When the (120) facet of ruthenium tetraboride (RuB$_{4}$) [Pmmn, no. 59] is calculated with r2SCAN meta-GGA, the E$_{surf}$ is 2.42 J m⁻².

When the (116) Fe$_{3}$Ni$_{4}$Ga surface [I4/mmm, no. 139] is calculated with r2SCAN meta-GGA, the E$_{surf}$ is 2.15 J m⁻².